Simulation summary

formula, space group, theory, unit cell volume (Z = 2) [Å³], volume per atom [Å³]
Al5N4P, No. 44, DFT-r2SCAN, 238.6, 11.93